Simulation summary

| Formula | Symmetry | Method | Unit-cell volume (8 atoms) [Å³] |
|---|---|---|---|
| Al2PSb | C2 | PET-MAD-S 1.6 (machine-learned potential) | 197.8 |